[r2SCAN+U] bismuth cobalt oxide Bi₄Co₆O₁₉ (R3, No. 146): cell volume (hexagonal axes, Z = 3) = 938.7 Å³, volume per atom = 10.79 Å³
[r2SCAN+U+rVV10] Au8RuV7O32 (Cmm2): cell volume = 1222 Å³, number of formula units Z = 2
[GGA-PBEsol] ordered Cu₂Sn₀.₅Ge₀.₅S₃ (Cm, No. 8): cell volume (24 atoms) = 449.4 Å³
[r2SCAN+U] mercury nickel manganese oxide HgNiMn₂O₆ (C2/m, No. 12): cell volume = 258.6 Å³, number of atoms in the cell = 20
[MACE-MPA-0+D3(BJ) (machine-learned potential)] SrCaHfSnO₆ (F4̄3m, No. 216): cell volume = 541.9 Å³, number of formula units Z = 4, volume per atom = 13.55 Å³
[r²SCAN] BaPt intermetallic (Cmcm, No. 63): cell volume = 236.6 Å³, number of atoms in the cell = 8
[r2SCAN+U] lanthanum tungsten oxide LaWO₄ (P2/c, No. 13): cell volume (Z = 2) = 164.6 Å³
[r2SCAN+rVV10] Sn2GeAs4 (P-1): cell volume (Z = 4) = 745.4 Å³
[GGA-PBE] NbRhP (Pnma): cell volume = 172.3 Å³, number of formula units Z = 4, volume per atom = 14.36 Å³
[HSE] AuAlSiSe₄ (I4̄, No. 82): cell volume (Z = 2) = 340.3 Å³
[r²SCAN] Cu₂ZnSiSe₂S₂ (C2, No. 5): cell volume = 311.5 Å³, number of formula units Z = 2
[MEAM (force field)] Fe₂CoNi intermetallic (I4̄m2, No. 119): cell volume (Z = 2) = 91.83 Å³
[GFN1-xTB (tight binding)] AlB₃N₄ (P4̄3m, No. 215): cell volume (8 atoms) = 57.88 Å³
[SevenNet-0 (machine-learned potential)] Ta₂NbCo₉ intermetallic (P3̄m1, No. 164): cell volume = 145.1 Å³, number of atoms in the cell = 12, volume per atom = 12.09 Å³
[PET-MAD-S 1.6 (machine-learned potential)] Au2ClBr (Amm2): cell volume (8 atoms) = 177.7 Å³, volume per atom = 22.22 Å³
[r2SCAN+rVV10] HgCd4S5 (R3m): cell volume (hexagonal axes) = 754.2 Å³, number of formula units Z = 3, volume per atom = 25.14 Å³
[r²SCAN] copper tantalum vanadium sulfide Cu₆TaVS₈ (P4̄m2, No. 115): cell volume = 321.1 Å³, number of formula units Z = 1
[BLYP] Sr₈CoIrAu₂ intermetallic (I4/mmm, No. 139): cell volume = 850.0 Å³, number of atoms in the cell = 24, volume per atom = 35.42 Å³
[r2SCAN+rVV10] La2MgPd2 (P4/mbm): cell volume = 246.8 Å³, number of atoms in the cell = 10
[r²SCAN] Ba₆PtAg₂ intermetallic (P2₁/c, No. 14): cell volume (Z = 2) = 825.8 Å³
[r2SCAN+rVV10] CoGa (P213): cell volume (8 atoms) = 96.96 Å³, volume per atom = 12.12 Å³
[GGA-PBEsol] FeAuNi intermetallic (I4mm, No. 107): cell volume = 78.19 Å³, number of atoms in the cell = 6, volume per atom = 13.03 Å³
[GGA-PBE] C15 HfV₂: cell volume = 391.9 Å³, number of atoms in the cell = 24
[r²SCAN] Ta₄W₂Mo₃ intermetallic (P3̄m1, No. 164): cell volume (9 atoms) = 149.4 Å³, volume per atom = 16.60 Å³
[GGA-PBEsol] ZnSnGeO₅ (C2/c, No. 15): cell volume = 417.6 Å³, number of atoms in the cell = 32
[GGA-PBE] K4Br3Cl (Pm-3m): cell volume = 291.4 Å³, number of formula units Z = 1
[PET-OMAD-S (machine-learned potential)] InSn (P-6m2): cell volume (Z = 1) = 51.98 Å³
[r²SCAN] defect stannite ZnGa2Se4 (I-42m): cell volume = 336.6 Å³, number of atoms in the cell = 14
[r²SCAN] ScMo₂AlIn₃ intermetallic (Fmm2, No. 42): cell volume = 535.9 Å³, number of atoms in the cell = 28
[r2SCAN+SOC] ordered Sn₀.₉Si₀.₁ (I4̄, No. 82): cell volume = 670.2 Å³, number of atoms in the cell = 20
[GGA-PBEsol] chalcopyrite copper aluminum diselenide (I4̄2d, No. 122): cell volume = 341.4 Å³, number of formula units Z = 4, volume per atom = 21.34 Å³
[r²SCAN] YF3 (Pmmn): cell volume = 93.04 Å³, number of atoms in the cell = 8